r²SCAN run on BaO7W2 in P-1 finished: net magnetic moment = 0.00 μB/formula unit
PBEsol run on D019 Co3Mo (remark: other calculations of this phase find no net moment) finished: total moment μ_tot = 0.75 μB per formula unit
r²SCAN run on ε-InNi finished: magnetic moment = 0.00 μB per formula unit
PBEsol run on GeLiPr in P-62m (remark: another spin order may be lower) finished: net magnetic moment = 2.00 μB/formula unit
r²SCAN run on low albite (AlNaO8Si3) finished: net magnetic moment = 0.00 μB per formula unit
r2SCAN+D3 run on RbZr3I6 in P-1 finished: total magnetic moment per formula unit = 0.00 μB
r2SCAN+rVV10 run on SnSO4 in C2/c finished: total magnetic moment per formula unit = 0.00 μB
r²SCAN run on Ba7Sr6 in Cm finished: magnetic moment = 0.06 μB per formula unit